r2SCAN gives Y3NiRh2 [P4/mmm, No. 123] (remark: metallic, and in good metals electrons carry most of the heat) a B/G of 2.87, a longitudinal acoustic velocity of 4.56 km/s, a S-wave velocity VS of 2.22 km/s, an average acoustic velocity of 2.50 km/s, a Debye temp. of 275 K and an amorphous limit of the lattice thermal conductivity of 0.69 W/m-K.
r2SCAN predicts that YPdCuSn [F-43m] (remark: metallic, and in good metals electrons carry most of the heat) has a B/G of 3.86, a longitudinal acoustic velocity of 4.16 km/s, a S-wave velocity VS of 1.83 km/s, an average acoustic velocity of 2.06 km/s, a Debye temp. of 232 K and an amorphous limit of the lattice thermal conductivity of 0.62 W/m-K.